Computed values

MoZn₃ [#123] | PBEsol | lowest optical phonon frequency at Γ (imaginary shown as negative): 82.52 cm⁻¹
ScZrCoZn [#99], +3% shear strain between [001] and [100] | PET-OMat-S (machine-learned potential) | lowest optical phonon frequency at Γ (imaginary shown as negative): 119.7 cm⁻¹
C₆H₈F₄Hg₂N₂ [#2] | r2SCAN+D4 | lowest optical phonon frequency at Γ (imaginary shown as negative): 40.94 cm⁻¹ | ⟨ε∞⟩: 3.100 | long-wavelength refractive index n∞ averaged over polarisation directions: 1.761
InSeF [#12] | LDA | lowest optical phonon frequency at Γ (imaginary shown as negative): 66.64 cm⁻¹
Kr [#194], at 1 GPa | HSE06+D3 | lowest optical phonon frequency at Γ (imaginary shown as negative): 28.87 cm⁻¹
TaRuN₂ [#25] | MACE-MPA-0 (machine-learned potential) (remark: doubtful: it relaxed to a cell whose proportions differ from the given one's by over 8%) | lowest optical phonon frequency at Γ (imaginary shown as negative): 26.69 cm⁻¹
Be3MgS3Se [P3m1] | BLYP+U | lowest optical phonon frequency at Γ (imaginary shown as negative): 81.64 cm⁻¹ | ⟨ε∞⟩: 4.928 | long-wavelength refractive index n∞ averaged over polarisation directions: 2.220 | optical birefringence (extraordinary minus ordinary): 0.010
Hf₃TiCN₃ [#47] | PBEsol | lowest optical phonon frequency at Γ (imaginary shown as negative): 122.0 cm⁻¹
Pt₂AgSn [#225] | PBEsol | lowest optical phonon frequency at Γ (imaginary shown as negative): 85.25 cm⁻¹
MgTiRuIr [#216] | HSE06 | lowest optical phonon frequency at Γ (imaginary shown as negative): 174.2 cm⁻¹
Sc₆PtSe₅ [#12] | PBEsol | lowest optical phonon frequency at Γ (imaginary shown as negative): 84.78 cm⁻¹
L12 VRh₃, +1.2% uniaxial strain along [001] | HSE06 | lowest optical phonon frequency at Γ (imaginary shown as negative): 107.1 cm⁻¹
Ti6Mn3Al2Tl [Cmmm], on the lattice of Ti6Mn3TlIn2 | PET-OMat-S (machine-learned potential) | lowest optical phonon frequency at Γ (imaginary shown as negative): 84.03 cm⁻¹
KRbH₂F₄ [#97], at 2 GPa | r2SCAN | lowest optical phonon frequency at Γ (imaginary shown as negative): 72.38 cm⁻¹ | ⟨ε∞⟩: 1.944 | long-wavelength refractive index n∞ averaged over polarisation directions: 1.394 | optical birefringence (extraordinary minus ordinary): -0.017
Ag5Sn [R32], +3.6% biaxial strain in the (10-10) plane | HSE06 | lowest optical phonon frequency at Γ (imaginary shown as negative): 41.63 cm⁻¹
RbBa₂O₆At [#148] | r2SCAN+D3(BJ)-ATM | lowest optical phonon frequency at Γ (imaginary shown as negative): 64.62 cm⁻¹ | ⟨ε∞⟩: 3.514 | long-wavelength refractive index n∞ averaged over polarisation directions: 1.874 | optical birefringence (extraordinary minus ordinary): -0.004
CuSnBi [P63mc] | HSE06 (remark: doubtful: the cell's symmetry or starting geometry may have kept it from a lower structure) | lowest optical phonon frequency at Γ (imaginary shown as negative): 30.92 cm⁻¹
CsRbLi₂Zn₂O₄ [#21], +2% uniaxial strain along [001] | r2SCAN+D3(BJ)-ATM | lowest optical phonon frequency at Γ (imaginary shown as negative): 49.58 cm⁻¹ | ⟨ε∞⟩: 3.429 | long-wavelength refractive index n∞ averaged over polarisation directions: 1.852
Hf₂NbAu [#123] | r2SCAN | lowest optical phonon frequency at Γ (imaginary shown as negative): 93.45 cm⁻¹
SrGeSO₆ [#149] | SevenNet-l3i5 (machine-learned potential) | lowest optical phonon frequency at Γ (imaginary shown as negative): 120.3 cm⁻¹
Pt2Cl5F3 [Cm] | PBEsol | lowest optical phonon frequency at Γ (imaginary shown as negative): 58.33 cm⁻¹
Ta6PtAg [Pm-3] | PET-OMAD-S (machine-learned potential) | lowest optical phonon frequency at Γ (imaginary shown as negative): 88.25 cm⁻¹
Cu₂InAlS₄ [#121], -4.5% uniaxial strain along [001] | PET-OMAD-S (machine-learned potential) | lowest optical phonon frequency at Γ (imaginary shown as negative): 67.69 cm⁻¹
NbTiMo2Si4 [Pm] | PET-MAD-S 1.6 (machine-learned potential) (remark: doubtful: it relaxed to a cell whose proportions differ from the given one's by over 8%) | lowest optical phonon frequency at Γ (imaginary shown as negative): 174.4 cm⁻¹